DFT results

Q: What does r2SCAN+rVV10 give for amorphous Ge0.44Se0.36Ga0.2 (remark: a learned potential made the glass; its conductivities tend to be high)?
A: The minimum thermal conductivity at 300 K (Cahill-Pohl model) is 0.49 W/m-K, the high-temperature amorphous limit of thermal conductivity (Cahill–Pohl) is 0.51 W/m-K, the vL is 3.66 km/s and the transverse sound velocity is 2.10 km/s.

Task: estimate the r2SCAN+rVV10 result for amorphous In73Si14W13 oxide (remark: a learned potential made the glass).
Answer: minimum thermal conductivity at 300 K (Cahill-Pohl model) 0.86 W/m-K, high-temperature amorphous limit of thermal conductivity (Cahill–Pohl) 0.95 W/m-K, vL 4.69 km/s and transverse sound velocity 2.40 km/s